DFT results

Formula  Space group  Method  Remark  Result
Mg2NiSO3  Amm2  BEEF-vdW  -  volume of the unit cell 161.9 Å³; number of atoms in the cell 14; volume per atom 11.57 Å³
Pt3Au5  R-3m  DFT-HSE06  -  volume of the unit cell (hexagonal axes, 24 atoms) 397.4 Å³
corundum-type Ga2O3  -  MACE-MPA-0 (machine-learned potential)  -  volume of the unit cell (hexagonal axes) 298.8 Å³; number of formula units Z 6
BaCa4Te5  C2/m  PBEsol+D3  -  volume of the unit cell 655.4 Å³; number of formula units Z 2
WMoS3Te  P3m1  DFT (LDA)  -  volume of the unit cell 111.6 Å³; number of formula units Z 1
ReSSe  P3m1  rev-vdW-DF2  -  volume of the unit cell 168.4 Å³; number of formula units Z 3; volume per atom 18.71 Å³
zinc-blende InAs  F-43m  RPBE  -  volume of the unit cell 249.4 Å³; number of formula units Z 4
HfVNbN3  I4mm  DFT-PBEsol  not the ground state; doubtful  volume of the unit cell (12 atoms) 123.8 Å³
Zn3Ga4N6  Pnnm  DFT-r2SCAN  -  volume of the unit cell (26 atoms) 324.7 Å³
Ni  Im-3m  MACE-MPA-0 (machine-learned potential)  -  volume of the unit cell (2 atoms) 21.82 Å³
WN  Pm-3m  DFT-PBEsol  -  volume of the unit cell 68.30 Å³; number of atoms in the cell 6; volume per atom 11.38 Å³
PbThSe3  Pnma  r2SCAN+rVV10  -  volume of the unit cell 559.6 Å³; number of formula units Z 4
La3Mg7Tl4  Immm  DFT-r2SCAN  -  volume of the unit cell 751.2 Å³; number of formula units Z 2
Sc4RuPd2Zn  R-3m  DFT-HSE06  -  volume of the unit cell (hexagonal axes, Z = 3) 425.3 Å³
Cs2Na3LiAs2  Pm  DFT-r2SCAN  -  volume of the unit cell 258.4 Å³; number of atoms in the cell 8
diamond cubic Si  Fd-3m  DFT-r2SCAN  -  volume of the unit cell 161.4 Å³; number of atoms in the cell 8
AgAlSiTe2Se2  P1  DFT-HSE06  -  volume of the unit cell 599.6 Å³; number of atoms in the cell 21
Pb2In2O5  P4/mmm  SCAN+rVV10  -  volume of the unit cell (Z = 1) 138.2 Å³
AlGa3PAs3  Pm  PBE+D3  -  volume of the unit cell 181.3 Å³; number of formula units Z 1
SnPb7Se4Te4  Pm  rev-vdW-DF2  -  volume of the unit cell (Z = 1) 506.3 Å³
Cu  Fm-3m  MEAM (force field)  -  volume of the unit cell (4 atoms) 47.17 Å³
C14H10Br4FeS9  P-1  HSE06+D3(BJ)  -  volume of the unit cell 1184 Å³; number of atoms in the cell 76
Zn7S5Se2  R3m  DFT-PBEsol  -  volume of the unit cell (hexagonal axes) 845.0 Å³; number of atoms in the cell 42
LuAcS3  Pnma  r2SCAN+rVV10  -  volume of the unit cell 473.0 Å³; number of formula units Z 4; volume per atom 23.65 Å³